First-principles data

compound & symmetry & theory & shear modulus (Hill average) [GPa] & Young's modulus (Hill average) [GPa] & energy relative to the fcc structure [meV/atom] & Poisson's ratio (Hill average) \\
\hline
xenon & P6$_3$/mmc & LDA & 3.44 & 8.83 & -0.04 & 0.283 \\